Calculated properties

Task: estimate the r2SCAN result for In₂Mg₂Sr₂Ba (space group No. 166).
Answer: energy above hull 39 meV/atom, cohesive energy 2.33 eV/atom, states at Fermi level 0.31 per eV per atom, unenhanced Sommerfeld coefficient 5.18 mJ/(mol K²) and density 3.87 g/cm³

Task: estimate the r2SCAN result for Ga₅IrSc₃ (space group No. 189).
Answer: energy above hull 0.0 meV/atom, cohesive energy 4.52 eV/atom, states at Fermi level 0.29 per eV per atom, unenhanced Sommerfeld coefficient 6.12 mJ/(mol K²), density 7.18 g/cm³ and formation energy with spin-orbit coupling -0.810 eV/atom

Task: estimate the r2SCAN result for Al₂Hf₆N (space group No. 225).
Answer: energy above hull 108 meV/atom, cohesive energy 6.17 eV/atom, states at Fermi level 0.90 per eV per atom, unenhanced Sommerfeld coefficient 19.17 mJ/(mol K²), density 11.33 g/cm³ and formation energy with spin-orbit coupling -0.597 eV/atom

Q: What does r2SCAN give for FeNi2AuN (space group P4/mmm)?
A: The energy above hull is 0.0 meV/atom, the cohesive energy is 4.53 eV/atom, the states at Fermi level is 0.60 per eV per atom, the unenhanced Sommerfeld coefficient is 7.05 mJ/(mol K²), the density is 11.27 g/cm³ and the formation energy with spin-orbit coupling is -0.101 eV/atom.

Q: What does r2SCAN give for Ni₂Ca₃ (space group No. 148)?
A: The energy above hull is 83 meV/atom, the cohesive energy is 3.13 eV/atom, the states at Fermi level is 0.47 per eV per atom, the unenhanced Sommerfeld coefficient is 5.55 mJ/(mol K²) and the density is 3.21 g/cm³.

Task: estimate the r2SCAN result for Ni6GeSb (space group P4/mmm).
Answer: energy above hull 24 meV/atom, cohesive energy 4.45 eV/atom, states at Fermi level 0.45 per eV per atom, unenhanced Sommerfeld coefficient 8.56 mJ/(mol K²), density 9.62 g/cm³ and formation energy with spin-orbit coupling -0.160 eV/atom

Task: estimate the r2SCAN result for Au₅Cu₆Mn (space group No. 71).
Answer: energy above hull 33 meV/atom, cohesive energy 3.72 eV/atom, states at Fermi level 0.33 per eV per atom, unenhanced Sommerfeld coefficient 9.2 mJ/(mol K²), density 13.7 g/cm³ and formation energy with spin-orbit coupling -0.090 eV/atom

Q: What does r2SCAN give for Ag₇Y₂ (space group No. 63)?
A: The energy above hull is 27 meV/atom, the cohesive energy is 3.36 eV/atom, the states at Fermi level is 0.65 per eV per atom, the unenhanced Sommerfeld coefficient is 13.86 mJ/(mol K²) and the density is 8.62 g/cm³.